Ga6GeAs4TeSe4 (P1) by r²SCAN → total magnetic moment per formula unit 0.00 μB
Ag4CrSnO6 (P6322) by r²SCAN (remark: another spin order may be lower) → total magnetic moment per formula unit 2.00 μB